Y4CuZn (space group No. 123) by DFT (PBEsol) => volume 24.6 Å³ per atom
Zn2SnGeP4 (space group I-4) by PET-MAD-S 1.6 (machine-learned potential) => volume 21.3 Å³ per atom